With DFT-r2SCAN, we obtain for Ag2ScInO4 (No. 164) an In 5p orbital occupancy per atom of 0.7, a band center ε_5p − E_VBM of occupied In states of -3.84 eV, an O 2p orbital occupancy per atom of 5.0 and a band center ε_2p − E_VBM of occupied O states of -3.02 eV. With r²SCAN+rVV10, we obtain for Ca2Sc3Bi4 (No. 14) a Sc 3d orbital occupancy per atom of 1.8, an occupied Sc 3d band center relative to the Fermi level of -2.16 eV, a Bi 6s orbital occupancy per atom of 1.7, an occupied Bi 6s band center relative to the Fermi level of -11.41 eV, a Bi 6p orbital occupancy per atom of 4.3 and an occupied Bi 6p band center relative to the Fermi level of -2.95 eV.